First-principles data

1. Tl6WO12 (space group R-3): r²SCAN theoretical density 10.28 g/cm3, formation energy with respect to competing phases -3 meV/atom, cohesive energy per atom 3.98 eV per atom
2. CaFeOSe (space group Cmc21, no. 36): r²SCAN theoretical density 4.22 g/cm3, formation energy with respect to competing phases 45 meV/atom, cohesive energy per atom 4.86 eV per atom
3. palladium trifluoride (PdF3) (space group R-3c, no. 167): r²SCAN theoretical density 5.27 g/cm3, formation energy with respect to competing phases 19 meV/atom, cohesive energy per atom 3.15 eV per atom, density of states at the Fermi level 0.07 per eV per atom
4. boron oxyfluoride (BOF) (space group Amm2, no. 38): r²SCAN+D4 theoretical density 2.39 g/cm3
5. iron(II,III) oxide (Fe3O4) (space group C2/c, no. 15): r²SCAN+U theoretical density 5.12 g/cm3, formation energy with respect to competing phases 81 meV/atom; vs lab value: Fe3O4 (Fd-3m): density = 5.2 g/cm³ (293 K)
6. Na3AgBr4 (space group Pm-3m, no. 221): optB86b-vdW theoretical density 4.06 g/cm3, formation energy with respect to competing phases 6 meV/atom
7. Sc3Ti2C5 (space group R-3m): r²SCAN theoretical density 4.11 g/cm3, formation energy with respect to competing phases 30 meV/atom, cohesive energy per atom 6.67 eV per atom, density of states at the Fermi level 0.24 per eV per atom
8. ordered PdBr0.5Cl1.5 (space group P1, no. 1): r²SCAN+rVV10 theoretical density 4.61 g/cm3, cohesive energy per atom 2.98 eV per atom
9. layered LiTiO2: r²SCAN theoretical density 3.95 g/cm3, formation energy with respect to competing phases 35 meV/atom, cohesive energy per atom 5.82 eV per atom, density of states at the Fermi level 0.27 per eV per atom; vs lab value: LiTiO2 (Fm-3m): density = 3.8 g/cm³ (powder, cubic, disordered Li and Ti)
10. MnCl2·2H2O (space group C2/m, no. 12): r²SCAN+rVV10 theoretical density 2.39 g/cm3, formation energy with respect to competing phases -1 meV/atom, cohesive energy per atom 3.63 eV per atom; vs lab value: density = 2.259 g/cm³ (298 K, X-ray diffraction)
11. CaRhAl4Si2 (space group P4/mmm, no. 123): r²SCAN theoretical density 3.59 g/cm3, formation energy with respect to competing phases -14 meV/atom, cohesive energy per atom 4.47 eV per atom, density of states at the Fermi level 0.16 per eV per atom
12. Cs4Br9Cl3 (space group R3m): r²SCAN+rVV10 theoretical density 4.08 g/cm3, formation energy with respect to competing phases 12 meV/atom, cohesive energy per atom 2.46 eV per atom
13. Lu2Os2Rh3B4 (space group Fmmm, no. 69): r²SCAN theoretical density 12.19 g/cm3, formation energy with respect to competing phases 38 meV/atom, cohesive energy per atom 6.67 eV per atom, density of states at the Fermi level 0.38 per eV per atom
14. Hg2UO4 (space group C2/m, no. 12): r²SCAN+rVV10 theoretical density 10.97 g/cm3, formation energy with respect to competing phases -23 meV/atom, cohesive energy per atom 4.70 eV per atom
15. Rb2MnPdCl6 (space group P4/mmm, no. 123): r²SCAN+U theoretical density 3.58 g/cm3, formation energy with respect to competing phases 14 meV/atom
16. Cd2Ni3F12 (space group R-3, no. 148): r²SCAN+U theoretical density 4.93 g/cm3, formation energy with respect to competing phases 10 meV/atom
17. Hf6Hg2Se (space group P-62m, no. 189): r²SCAN theoretical density 13.78 g/cm3, formation energy with respect to competing phases 102 meV/atom, cohesive energy per atom 4.95 eV per atom, density of states at the Fermi level 0.58 per eV per atom
18. rock-salt LaP (space group Fm-3m), +0.75% uniaxial strain along [001]: r²SCAN theoretical density 5.015 g/cm3, ⟨dNN⟩ 3.032 Å, shortest P–X distance (X in the first shell) 3.032 Å, distance from P to its farthest first-shell neighbor 3.059 Å, average Poisson strain -0.112 %; vs lab value: unstrained LaP (cubic, Fm-3m): density = 5.18 g/cm³ (theoretical density)
19. LiPd2Sn (space group Fm-3m, no. 225): r²SCAN theoretical density 9.02 g/cm3, cohesive energy per atom 3.90 eV per atom, density of states at the Fermi level 0.37 per eV per atom
20. MgFe6P4 (space group P-6m2, no. 187): r²SCAN theoretical density 6.02 g/cm3, cohesive energy per atom 4.30 eV per atom, density of states at the Fermi level 0.467 per eV per atom
21. TlBiSe2 (space group R-3m): r²SCAN theoretical density 7.86 g/cm3, formation energy with respect to competing phases -49 meV/atom, cohesive energy per atom 2.86 eV per atom
22. SrB2S4 (space group I422, no. 97): r²SCAN theoretical density 2.88 g/cm3, formation energy with respect to competing phases -17 meV/atom, cohesive energy per atom 4.81 eV per atom
23. antifluorite Rh2As: PBE theoretical density 9.88 g/cm3, cohesive energy per atom 5.26 eV per atom, density of states at the Fermi level 0.37 per eV per atom
24. Th2C2Br (space group C2/m): PBE theoretical density 8.95 g/cm3, formation energy with respect to competing phases 0 meV/atom, cohesive energy per atom 6.68 eV per atom, density of states at the Fermi level 0.18 per eV per atom